Computed values

Q: What does PET-OMAD-S (machine-learned potential) give for trigonal tin lead silicide (Sn2PbSi) (P3m1)?
A: The cell volume V is 256.8 Å³ and the number of formula units Z is 2.

Task: estimate the PBEsol result for triclinic AlAs2Ga2P (P1).
Answer: cell volume V 393.8 Å³ and number of formula units Z 3

Q: What does PBE give for CuAu-ordered InGaP2 (P-4m2)?
A: The cell volume V (4 atoms) is 94.16 Å³.

Task: estimate the r2SCAN+D4 result for rhombohedral Bi2C2Ti3 (R-3m).
Answer: cell volume V (hexagonal axes) 355.1 Å³, number of formula units Z 3 and volume per atom 16.91 Å³

Q: What does PBEsol give for tetragonal CGePb2 (P-4m2)?
A: The cell volume V (Z = 1) is 98.79 Å³ and the volume per atom is 24.70 Å³.

Q: What does HSE06 give for triclinic radium tungsten oxide (Ra2WO5) (P1)?
A: The cell volume V (32 atoms) is 680.0 Å³.

Q: What does PBE+U give for rhombohedral rubidium europium magnesium fluoride (Rb4EuMg3F12) (R-3m)?
A: The cell volume V (hexagonal axes) is 1044 Å³ and the number of formula units Z is 3.

Q: What does PBEsol give for trigonal zirconium niobium nitride (ZrNbN) (P3m1)?
A: The cell volume V is 43.69 Å³, the number of atoms in the cell is 3 and the volume per atom is 14.56 Å³.

Q: What does PBEsol give for rhombohedral potassium lanthanum telluride (KLaTe2) (R-3m)?
A: The cell volume V (hexagonal axes) is 452.0 Å³ and the number of formula units Z is 3.

Q: What does r2SCAN+rVV10 give for Hf3SiO8 (I-42m)?
A: The cell volume V is 251.5 Å³ and the number of formula units Z is 2.

Task: estimate the PET-OMat-S (machine-learned potential) result for rhombohedral Co-Cu-Al compound CoCu3Al3 (R3m).
Answer: cell volume V (hexagonal axes) 273.2 Å³, number of formula units Z 3 and volume per atom 13.01 Å³

Q: What does r2SCAN+rVV10 give for monoclinic Ag2HgS2Se2Sn (C2)?
A: The cell volume V is 411.7 Å³ and the number of formula units Z is 2.

Task: estimate the PBEsol result for monoclinic AlAs2Ga4InP4 (Cm).
Answer: cell volume V (24 atoms) 522.3 Å³

Task: estimate the r2SCAN+rVV10 result for SrSn3S4 (R-3m).
Answer: cell volume V (hexagonal axes) 605.0 Å³ and number of atoms in the cell 24

Task: estimate the PBEsol result for orthorhombic potassium silver vanadium selenide (K2AgVSe4) (Fddd).
Answer: cell volume V 1761 Å³, number of atoms in the cell 64 and volume per atom 27.51 Å³

Task: estimate the r²SCAN result for rhombohedral lead cadmium tin telluride (Pb2Cd2SnTe5) (R3m).
Answer: cell volume V (hexagonal axes) 945.9 Å³ and number of formula units Z 3

Task: estimate the r2SCAN+rVV10 result for orthorhombic ordered Zr0.5Ti0.5Ni3 (Cmmm).
Answer: cell volume V (16 atoms) 193.0 Å³ and volume per atom 12.06 Å³

Task: estimate the r²SCAN result for TiAu2Cu (P4/mmm).
Answer: cell volume V 62.80 Å³ and number of formula units Z 1

Q: What does MACE-MPA-0 (machine-learned potential) give for bixbyite indium sesquioxide?
A: The cell volume V (Z = 16) is 1092 Å³.

Q: What does MACE-MPA-0 (machine-learned potential) give for tetragonal Nb-Ru compound Nb5Ru (P4/mmm)?
A: The cell volume V is 104.2 Å³, the number of atoms in the cell is 6 and the volume per atom is 17.37 Å³.

Task: estimate the PBEsol result for rhombohedral ruthenium tin silicide (Ru4SnSi3) (R3).
Answer: cell volume V (hexagonal axes) 336.0 Å³ and number of formula units Z 3

Task: estimate the r2SCAN+U result for trigonal cesium iron oxide (Cs2Fe4O9) (P-3m1).
Answer: cell volume V 257.1 Å³ and number of formula units Z 1

Task: estimate the r²SCAN result for orthorhombic palladium platinum boride (Pd2PtB) (Pmmn).
Answer: cell volume V 106.2 Å³ and number of formula units Z 2

Task: estimate the r2SCAN+rVV10 result for triclinic C7H7KO6S (P-1).
Answer: cell volume V 456.7 Å³ and number of atoms in the cell 44